Ti4Mo5Al (space group P4/mmm, no. 123); PBEsol+DMFT; electronic specific-heat coefficient γ: 34.56 mJ/(mol K²)
MgSiPAs (space group I212121); PBEsol; lowest zone-center optical phonon frequency (negative if imaginary): 90.16 cm⁻¹; mean linear thermal expansivity at 300 K: 2.250 ×10⁻⁶ K⁻¹; Grüneisen coefficient at a temperature of 300 K: 0.279; constant-pressure heat capacity at 300 K: 86.36 J/(mol K); entropy at 298.15 K: 105.44 J/(mol K)
pure NiAl; r2SCAN; relative formation volume: -11.20 %; ΔHf: -130.54 kJ/mol; formation energy relative to competing phases: -11.00 kJ/mol
Co2PdPt (space group Cmmm, no. 65); r2SCAN; energy above the hull (EAH): 53 meV per atom; E_coh: 4.85 eV/atom; density of states at the Fermi energy: 0.73 per eV per atom; bare Sommerfeld coefficient: 6.92 mJ/(mol K²); ρ: 13.15 g/cc; formation energy per atom including spin-orbit coupling: -0.042 eV/atom
NbRh7 (space group Fm-3m, no. 225); PBEsol+DMFT; electronic specific-heat coefficient γ: 21.896 mJ/(mol K²)
Sr3Zn (space group Pnma, no. 62); r2SCAN; energy above the hull (EAH): 11 meV per atom; E_coh: 1.80 eV/atom; density of states at the Fermi energy: 0.81 per eV per atom; bare Sommerfeld coefficient: 7.68 mJ/(mol K²); ρ: 3.13 g/cc
Ba6InN (space group C2/m, no. 12); r2SCAN+rVV10; energy above the hull (EAH): 55 meV per atom; E_coh: 2.97 eV/atom; density of states at the Fermi energy: 0.55 per eV per atom; bare Sommerfeld coefficient: 10.32 mJ/(mol K²); ρ: 4.69 g/cc
GeSiC2 (space group R3m); PET-OMAD-S (machine-learned potential); lowest zone-center optical phonon frequency (negative if imaginary): 202.2 cm⁻¹; mean linear thermal expansivity at 300 K: 3.063 ×10⁻⁶ K⁻¹; linear thermal expansivity normal to the c-axis at 300 K: 2.872 ×10⁻⁶ K⁻¹; linear expansion coefficient α∥c at 300 K: 3.446 ×10⁻⁶ K⁻¹; Grüneisen coefficient at a temperature of 300 K: 0.791; constant-pressure heat capacity at 300 K: 60.84 J/(mol K)